Computed values

r2SCAN+rVV10 predicts that RbK5O3 (C2/m) has an enthalpy of formation of -1.1 eV per atom. r2SCAN gives BaAgRhF6 (P312) an enthalpy of formation of -2.5 eV per atom. MS0 predicts that Hf2IrPtCu2Al2 (Fmm2) (remark: doubtful: it includes the strain energy of another functional's geometry) has an enthalpy of formation of -0.7 eV per atom. r2SCAN predicts that Ti2FeSb (P21/m) has an enthalpy of formation of -0.3 eV per atom.